Formula & Space group & Case & Method & Cleavage energy [meV/Å²] & Tensile surface stress averaged over directions [N/m] \\
\hline
SbSiTe3 & R-3, No. 148 & (0001) facet, 3 Te termination above Si & r2SCAN+rVV10 & 18.1 & 0.1 \\